Simulation summary

Compound & Symmetry & Case & Theory & Remark & Result \\
\hline
LiTa$_{3}$Os$_{4}$ & I4/mmm & (112) facet & DFT-r2SCAN & - & surface energy per unit area 3.32 J/m² \\
RbNaPb2As2 & P3m1 & - & MACE-MPA-0 (machine-learned potential) & - & stiffness matrix element C44 10.57 GPa; ν$_{H}$ 0.302; longitudinal acoustic velocity (polycrystalline average) 2.509 km s⁻¹; transverse acoustic velocity v$_{T}$ in polycrystalline form 1.337 km s⁻¹; Debye temperature Θ$_{D}$ from the average sound velocity 138.0 K \\
MoB$_{2}$O$_{6}$ & C2 & - & DFT-r2SCAN & - & elastic constant C$_{11}$ 134 GPa; elastic constant C$_{12}$ 13.4 GPa; elastic constant C$_{13}$ 40.5 GPa; elastic constant C$_{22}$ 172 GPa; elastic constant C$_{23}$ 4.1 GPa; elastic constant C$_{33}$ 133 GPa \\
LaTa3O9 & Pnma & Ta on La's site & r²SCAN with HSE06 band edges & further charges may be stable & E$_{ZPL}$ (hole capture, initial charge +1) 3.39 eV; Franck–Condon shift for hole capture at charge +1 1.02 eV; average phonon energy ⟨ħω⟩ for hole trapping at a defect of charge +1 61 meV; Huang–Rhys factor S (lower bound, hole capture, q = +1) 16.7; emission peak energy for radiative hole capture in charge state +1 2.37 eV \\
LaMnSi & P4/nmm & - & DFT-r2SCAN & - & mean atomic volume 22.2 Å3/atom \\
KHgAlF6 & P-31c & - & DFT-r2SCAN & - & mean atomic volume 16.0 Å3/atom \\
Tl$_{3}$Cu$_{2}$Br$_{4}$Cl$_{2}$ & I4/mmm & - & r²SCAN+rVV10 & - & formation enthalpy -0.77 eV per atom \\
Tl$_{3}$S$_{2}$ & P2$_{1}$ & - & r²SCAN+rVV10 & - & mean atomic volume 28.7 Å3/atom \\